DFT results

| compound | symmetry | functional | result |
|---|---|---|---|
| C12H20N2O2 | C2/c, monoclinic | r²SCAN+rVV10 | unit-cell volume (Z = 4) 1123 Å³; volume per atom 7.800 Å³ |
| CsCl-type barium telluride | - | PBE0 | unit-cell volume 75.29 Å³; number of formula units Z 1 |
| CsCuS | Cmcm, orthorhombic | r²SCAN+rVV10 | unit-cell volume (Z = 4) 391.4 Å³ |
| Fe10SnGe | C2/m | r2SCAN meta-GGA | unit-cell volume (24 atoms) 302.2 Å³ |
| HfZr2TiN4 | Pmm2, orthorhombic | PET-MAD-S 1.6 (machine-learned potential) | unit-cell volume 91.53 Å³; number of atoms in the cell 8; volume per atom 11.44 Å³ |
| titanium digermanide | Immm, orthorhombic | DFT (PBE) | unit-cell volume (Z = 2) 98.15 Å³; volume per atom 16.36 Å³ |
| Bi2Te2Se | C2/m, monoclinic | r²SCAN+D3(BJ) | unit-cell volume 329.8 Å³; number of atoms in the cell 10 |
| Nb4TiCN4 | P-6m2, hexagonal | PET-OMat-S (machine-learned potential) | unit-cell volume 110.1 Å³; number of atoms in the cell 10 |
| GeSiON2 | Cm, monoclinic | r2SCAN meta-GGA | unit-cell volume (Z = 4) 254.4 Å³ |
| Bi7Cd16GaSb8O48 | R3 | r²SCANh | unit-cell volume (hexagonal axes, Z = 3) 3226 Å³ |
| LaScRu2O6 | R3 | MACE-MPA-0 (machine-learned potential) | unit-cell volume (hexagonal axes, Z = 3) 376.6 Å³ |
| In7N2P3As2 | Imm2, orthorhombic | GFN1-xTB (tight binding) | unit-cell volume 664.2 Å³; number of atoms in the cell 28; volume per atom 23.72 Å³ |